DFT results

* monoclinic PbSnZn₂Te₄ in C2/m: PET-MAD-S 1.6 (machine-learned potential) cell volume V (16 atoms) 449.9 Å³, volume per atom 28.12 Å³
* ferroelectric thiourea (CH₄N₂S): r2SCAN+D3(BJ)-ATM+SOC volume of the conventional unit cell 341.8 Å³, number of atoms in the cell 32, volume per atom 10.68 Å³
* tetragonal TbHfNi₂Sb₂ in P4̄m2: DFT-r2SCAN volume of the conventional unit cell (6 atoms) 119.0 Å³
* K2CdSnTe4 in I-42m: DFT-r2SCAN unit cell volume 562.7 Å³, number of atoms in the cell 16
* SnHfTi2O8 in P3m1: MACE-MPA-0+D3(BJ) (machine-learned potential) volume of the unit cell 328.5 Å³, number of formula units Z 1, volume per atom 27.37 Å³
* tetragonal RhPt₂Al₃ in P4/mmm: DFT-PBEsol conventional cell volume (6 atoms) 83.62 Å³
* monoclinic InAlGaSe₃ in Cm: PET-OMAD-S+D3(BJ) (machine-learned potential) cell volume 581.1 Å³, number of atoms in the cell 24
* cubic Cs₄SnS₄ in P4̄3m: PET-OMAD-S (machine-learned potential) unit cell volume 330.9 Å³, number of formula units Z 1
* Mn7In2O10 in R3m: r2SCAN+U cell volume (hexagonal axes, Z = 3) 773.5 Å³
* orthorhombic LaCdSi in Cmcm: AM05 unit cell volume 289.7 Å³, number of formula units Z 4, volume per atom 24.14 Å³
* hexagonal LaHfAu₂Ga₂ in P6̄m2: PET-OMat-S (machine-learned potential) unit-cell volume 127.1 Å³, number of formula units Z 1, volume per atom 21.18 Å³
* Rb2PdI5Br in P4212: r2SCAN+rVV10 unit cell volume (18 atoms) 665.3 Å³